First-principles data

[DFT-r2SCAN] rhombohedral Y4Ti3SnO14 [No. 166]: average partial charge on yttrium by Bader partitioning = 2.27 e, average partial charge on titanium by Bader partitioning = 2.39 e, average partial charge on tin by Bader partitioning = 2.59 e, average partial charge on oxygen by Bader partitioning = -1.35 e
[DFT-r2SCAN] orthorhombic Sr3Mg9Zn2 [No. 71]: average partial charge on strontium by Bader partitioning = 1.26 e, average partial charge on magnesium by Bader partitioning = 0.26 e, average partial charge on zinc by Bader partitioning = -3.07 e
[DFT-r2SCAN] rhombohedral Y3Co8Ga [No. 160]: average partial charge on yttrium by Bader partitioning = 1.50 e, average partial charge on cobalt by Bader partitioning = -0.54 e, average partial charge on gallium by Bader partitioning = -0.19 e
[DFT-r2SCAN] tetragonal NbW6Mo [No. 123]: average partial charge on niobium by Bader partitioning = 0.84 e, average partial charge on tungsten by Bader partitioning = -0.17 e, average partial charge on molybdenum by Bader partitioning = 0.16 e
[DFT-r2SCAN] Sr5Cu2N4 [P4/ncc]: average partial charge on strontium by Bader partitioning = 1.40 e, average partial charge on copper by Bader partitioning = 0.02 e, average partial charge on nitrogen by Bader partitioning = -1.76 e
[DFT-r2SCAN] orthorhombic YSc2Ag4Si4 [No. 71]: average partial charge on yttrium by Bader partitioning = 1.70 e, average partial charge on scandium by Bader partitioning = 1.58 e, average partial charge on silver by Bader partitioning = -0.53 e, average partial charge on silicon by Bader partitioning = -0.68 e
[DFT-r2SCAN] rhombohedral NaTl2Rh3O8 [No. 160]: average partial charge on sodium by Bader partitioning = 0.88 e, average partial charge on thallium by Bader partitioning = 1.32 e, average partial charge on rhodium by Bader partitioning = 1.44 e, average partial charge on oxygen by Bader partitioning = -0.98 e
[DFT-r2SCAN] Ba4AgF10 [R-3m]: average partial charge on silver by Bader partitioning = 1.28 e, average partial charge on barium by Bader partitioning = 1.72 e, average partial charge on fluorine by Bader partitioning = -0.81 e
[DFT-r2SCAN] Na4MnGe2Se6 [C2]: average partial charge on sodium by Bader partitioning = 0.86 e, average partial charge on manganese by Bader partitioning = 1.21 e, average partial charge on germanium by Bader partitioning = 0.81 e, average partial charge on selenium by Bader partitioning = -1.04 e
[DFT-r2SCAN] tetragonal Ca2Ni4RhSb3 [No. 115]: average partial charge on calcium by Bader partitioning = 1.41 e, average partial charge on nickel by Bader partitioning = -0.32 e, average partial charge on rhodium by Bader partitioning = -0.58 e, average partial charge on antimony by Bader partitioning = -0.32 e
[DFT-r2SCAN] Co2ZnSi [Fm-3m]: average partial charge on cobalt by Bader partitioning = -0.31 e, average partial charge on zinc by Bader partitioning = 0.37 e, average partial charge on silicon by Bader partitioning = 0.24 e
[r2SCAN+U] Cr4WF12 [I4/mmm]: average partial charge on chromium by Bader partitioning = 1.63 e, average partial charge on tungsten by Bader partitioning = 2.72 e, average partial charge on fluorine by Bader partitioning = -0.77 e
[DFT-r2SCAN] sternbergite (AgFe2S3): average partial charge on silver by Bader partitioning = 0.50 e, average partial charge on iron by Bader partitioning = 1.07 e, average partial charge on sulfur by Bader partitioning = -0.88 e
[r2SCAN+rVV10] triclinic Hg2Tl6Te3 [No. 2]: average partial charge on mercury by Bader partitioning = -0.12 e, average partial charge on thallium by Bader partitioning = 0.37 e, average partial charge on tellurium by Bader partitioning = -0.65 e
[r2SCAN+rVV10] C5H18Cl3N5O3RuS [P21]: average partial charge on chlorine by Bader partitioning = -0.58 e
[DFT-r2SCAN] cubic Na6PdCl8 [No. 225]: average partial charge on sodium by Bader partitioning = 0.88 e, average partial charge on palladium by Bader partitioning = 0.87 e, average partial charge on chlorine by Bader partitioning = -0.77 e
[DFT-r2SCAN] monoclinic RbCdB3O6 [No. 15]: average partial charge on rubidium by Bader partitioning = 0.89 e, average partial charge on cadmium by Bader partitioning = 1.39 e, average partial charge on boron by Bader partitioning = 2.41 e, average partial charge on oxygen by Bader partitioning = -1.59 e
[DFT-r2SCAN] orthorhombic V12Sn3As [No. 47]: average partial charge on vanadium by Bader partitioning = 0.43 e, average partial charge on tin by Bader partitioning = -1.24 e, average partial charge on arsenic by Bader partitioning = -1.45 e
[DFT-r2SCAN] Sr3Ag2Zn2 [C2/m]: average partial charge on strontium by Bader partitioning = 1.31 e, average partial charge on silver by Bader partitioning = -1.23 e, average partial charge on zinc by Bader partitioning = -0.73 e
[r2SCAN+rVV10] tetragonal In2TeS2 [No. 109]: average partial charge on indium by Bader partitioning = 1.14 e, average partial charge on tellurium by Bader partitioning = -0.50 e, average partial charge on sulfur by Bader partitioning = -0.89 e
[DFT-r2SCAN] tetragonal Ac2ReO5 [No. 87]: average partial charge on actinium by Bader partitioning = 2.32 e, average partial charge on rhenium by Bader partitioning = 1.93 e, average partial charge on oxygen by Bader partitioning = -1.31 e
[DFT-r2SCAN] La6N3S4Cl [Pnma]: average partial charge on lanthanum by Bader partitioning = 1.88 e, average partial charge on nitrogen by Bader partitioning = -1.70 e, average partial charge on sulfur by Bader partitioning = -1.33 e, average partial charge on chlorine by Bader partitioning = -0.82 e
[r2SCAN+rVV10] Ba2US6 [P42/nmc]: average partial charge on barium by Bader partitioning = 1.50 e, average partial charge on uranium by Bader partitioning = 2.09 e, average partial charge on sulfur by Bader partitioning = -0.85 e
[r2SCAN+rVV10] orthorhombic Na2CaMgSb2 [No. 26]: average partial charge on sodium by Bader partitioning = 0.81 e, average partial charge on calcium by Bader partitioning = 1.40 e, average partial charge on magnesium by Bader partitioning = 1.51 e, average partial charge on antimony by Bader partitioning = -2.26 e
[DFT-r2SCAN] NaMg2AlF8 [Cmmm]: average partial charge on sodium by Bader partitioning = 0.90 e, average partial charge on magnesium by Bader partitioning = 1.80 e, average partial charge on aluminum by Bader partitioning = 2.64 e, average partial charge on fluorine by Bader partitioning = -0.89 e
[DFT-r2SCAN] rhombohedral ZnTcF6 [No. 148]: average partial charge on zinc by Bader partitioning = 1.58 e, average partial charge on technetium by Bader partitioning = 2.45 e, average partial charge on fluorine by Bader partitioning = -0.67 e
[r2SCAN+rVV10] CsAg3Ca4Br12 [Im-3]: average partial charge on cesium by Bader partitioning = 0.84 e, average partial charge on silver by Bader partitioning = 0.55 e, average partial charge on calcium by Bader partitioning = 1.56 e, average partial charge on bromine by Bader partitioning = -0.73 e
[DFT-r2SCAN] tetragonal Ag9Au2Sb [No. 123]: average partial charge on silver by Bader partitioning = 0.08 e, average partial charge on gold by Bader partitioning = -0.36 e, average partial charge on antimony by Bader partitioning = 0.00 e
[DFT-r2SCAN] trigonal Ca2GdO3 [No. 164]: average partial charge on calcium by Bader partitioning = 1.48 e, average partial charge on gadolinium by Bader partitioning = 1.61 e, average partial charge on oxygen by Bader partitioning = -1.52 e
[DFT-r2SCAN] Sr6Sn5N2 [Pmmn]: average partial charge on strontium by Bader partitioning = 1.38 e, average partial charge on tin by Bader partitioning = -0.92 e, average partial charge on nitrogen by Bader partitioning = -1.83 e
[DFT-r2SCAN] monoclinic Ir3Te2Se4 [No. 12]: average partial charge on iridium by Bader partitioning = 0.02 e, average partial charge on tellurium by Bader partitioning = 0.32 e, average partial charge on selenium by Bader partitioning = -0.18 e
[DFT-r2SCAN] trigonal Y3Ga5HfO14 [No. 150]: average partial charge on yttrium by Bader partitioning = 2.30 e, average partial charge on gallium by Bader partitioning = 1.93 e, average partial charge on hafnium by Bader partitioning = 2.68 e, average partial charge on oxygen by Bader partitioning = -1.37 e